DFT results

We ran anisotropic Eliashberg theory in r2SCAN on hcp TcH and found that its r2SCAN superconducting critical temperature from the anisotropic Eliashberg equations is 0.7 K.